Calculated properties

At the r²SCAN+D4 level, As2O3Te2Cl8 (space group I-4) shows an E_f of -0.9 eV atom⁻¹. At the r²SCAN+rVV10 level, Ba2H3I (space group P-3m1) shows an E_f of -1.1 eV atom⁻¹. At the r²SCAN+rVV10 level, In3NaSe3 (space group Pnnm) shows an E_f of -0.8 eV atom⁻¹. According to r2SCAN, MnCoRu2O6 (space group R3) (1 + 1 superlattice) (remark: not the ground state; doubtful: it includes the strain energy of another functional's geometry) has an E_f of -1.3 eV atom⁻¹. At the r²SCAN+rVV10 level, InHg3Se4Br (space group P1) shows an E_f of -0.4 eV atom⁻¹. At the r2SCAN level, YMg2Tl (space group P4/mmm) shows an E_f of -0.3 eV atom⁻¹. At the PBE level, AcLa3 (space group Pm-3m) shows an E_f of 0.0 eV atom⁻¹. At the r2SCAN level, AuLi3H (space group Pm-3m) shows an E_f of -0.4 eV atom⁻¹. At the PBEsol level, Ca4TeS3 (space group Pm-3m) shows an E_f of -2.0 eV atom⁻¹. According to PBE, Ir2TmLi6 (space group P-3m1) has an E_f of -0.2 eV atom⁻¹. At the r2SCAN level, Rh3Zr5N (space group P6_3/mcm) shows an E_f of -1.0 eV atom⁻¹. According to r²SCAN+U, Ni3PbO6 (space group R3) has an E_f of -1.0 eV atom⁻¹. According to r²SCAN+U, colquiriite-type CrCaLiF6 has an E_f of -3.5 eV atom⁻¹. According to r2SCAN, ThZnO3 (space group Pnma) has an E_f of -3.0 eV atom⁻¹. At the PBE level, B2 TlCa shows an E_f of -0.4 eV atom⁻¹. When it is measured, the formation enthalpy is -163.2 kJ/mol. According to r²SCAN+rVV10, AlCuSi2P4 (space group I-42m) has an E_f of -0.4 eV atom⁻¹. According to PBE, Ni2CaB6 (space group Immm) (spin-unpolarized) has an E_f of -0.3 eV atom⁻¹. At the r²SCAN+U level, MoFeF6 (space group P4/m) shows an E_f of -2.7 eV atom⁻¹. At the r2SCAN level, TlBa2NbO6 (space group C2/m) shows an E_f of -2.6 eV atom⁻¹. At the r²SCAN+rVV10 level, BaCs2F4 (space group Cmce) shows an E_f of -3.4 eV atom⁻¹. According to r2SCAN, fluorite-type manganese difluoride has an E_f of -2.9 eV atom⁻¹. Experiment gives MnF2 (P42/mnm) a formation enthalpy of -803 kJ/mol (298 K). At the r2SCAN level, TlLi3Si (space group R3m) shows an E_f of -0.2 eV atom⁻¹. At the r²SCAN+D3(BJ) level, MgCdS2 (space group P3m1) shows an E_f of -1.3 eV atom⁻¹. According to r²SCAN+U, Pa2CoO6 (space group I4_1/acd) has an E_f of -3.4 eV atom⁻¹.